* a-AlN, interstitial silver (Ag_i), mean across sites: HSE06 hybrid DFT (remark: this method missed its lab check in oxides; a learned potential made the glass; only 2 of 6 sites gave a value) E_t − E_V, vertical transition +3 → +2 0.87 eV, E_C − E_t, vertical transition +3 → +2 2.58 eV, E_t − E_V, vertical transition +2 → +3 -0.82 eV, E_C − E_t, vertical transition +2 → +3 4.30 eV